Computed values

- TlCrSe₂ (space group R3m, #160): DFT-HSE06 net magnetic moment 0.00 μB per formula unit